Calculations on Pd3Au2Sb2 in #12 with r2SCAN yield a width of the hyperbolic region of 0.00 eV and an average interband ε₂ between 800 and 2500 nm of 33.

With r2SCAN, we obtain for Hf3Rh2PdGaAl2 in Amm2 an average Bader charge of Hf of 1.63 e, an average Bader charge of Rh of -2.34 e, an average Bader charge of Pd of -2.41 e, an average Bader charge of Ga of -0.25 e and an average Bader charge of Al of 1.22 e.